First-principles data

Na2CdSTe (space group P3m1) | r2SCAN | volume of the conventional unit cell (Z = 1): 131.8 Å³
CsRb₃AuICl₂ (space group Pm) | r2SCAN | volume of the conventional unit cell: 343.7 Å³ | number of atoms in the cell: 8
In₂AlBAs₄ (space group Pmm2) | r2SCAN | volume of the conventional unit cell: 183.2 Å³ | number of atoms in the cell: 8
TiAuZnAl (space group Pmmm) | BLYP | volume of the conventional unit cell (Z = 1): 67.30 Å³
Mg₄La₄Li₃CdIn₄ (space group P-43m) | r2SCAN | volume of the conventional unit cell: 409.0 Å³ | number of atoms in the cell: 16
Ba₂Li₂CS (space group P-6m2) | PET-MAD-S 1.6 (machine-learned potential) | volume of the conventional unit cell (Z = 1): 131.0 Å³
TaRu₃Al₂ (space group P4/mmm) | PET-MAD-S 1.6 (machine-learned potential) | volume of the conventional unit cell (Z = 1): 85.22 Å³
ZrAgInAl (space group Pmmm) | optB88-vdW | volume of the conventional unit cell: 78.03 Å³ | number of atoms in the cell: 4
niobium oxide dibromide (space group C2) | rVV10 | volume of the conventional unit cell (Z = 4): 371.9 Å³
orthorhombic tungsten phosphide | r2SCAN | volume of the conventional unit cell (Z = 4): 116.3 Å³
c-boron phosphide | PET-OMat-S (machine-learned potential) | volume of the conventional unit cell: 93.88 Å³ | number of atoms in the cell: 8 | volume per atom: 11.74 Å³
ordered Ta₀.₇₅Nb₀.₂₅Al₃ (space group Im-3m) | r2SCAN | volume of the conventional unit cell (32 atoms): 500.5 Å³ | volume per atom: 15.64 Å³
Y₂ZnO₄ (space group C2/m) | r2SCAN | volume of the conventional unit cell: 394.0 Å³ | number of atoms in the cell: 28
Lu₅Ge₃ (space group P6₃/mcm) | PBEsol | volume of the conventional unit cell (16 atoms): 356.0 Å³
Ta₂AlCo₅ (space group C222) | r2SCAN | volume of the conventional unit cell: 201.9 Å³ | number of atoms in the cell: 16
Mg3SeTe2 (space group P3m1) | PET-MAD-S 1.6 (machine-learned potential) | volume of the conventional unit cell: 186.8 Å³ | number of formula units Z: 1 | volume per atom: 31.13 Å³
BaSr3Rh2H10 (space group Pmm2) | HSE06 | volume of the conventional unit cell: 229.9 Å³ | number of formula units Z: 1
PdAu₂ (space group Fmmm) | EAM (force field) | volume of the conventional unit cell: 194.5 Å³ | number of formula units Z: 4 | volume per atom: 16.21 Å³
sodium orthoborate (space group P6₃/m) | r2SCAN | volume of the conventional unit cell: 168.8 Å³ | number of formula units Z: 2
ordered Ba₀.₂Ca₀.₈Te (space group C2/m) | r2SCAN | volume of the conventional unit cell (20 atoms): 696.3 Å³ | volume per atom: 34.81 Å³
Hg₄Zn₂S₃Te₃ (space group P3m1) | PBEsol | volume of the conventional unit cell (12 atoms): 332.0 Å³
simple cubic bismuth | r2SCAN | volume of the conventional unit cell (1 atom): 34.47 Å³
InGaSbAs (space group Pm) | PET-MAD-S 1.6 (machine-learned potential) | volume of the conventional unit cell: 343.5 Å³ | number of formula units Z: 3 | volume per atom: 28.62 Å³
BeCd₃O₄ (space group I-42m) | PBEsol | volume of the conventional unit cell (Z = 2): 208.4 Å³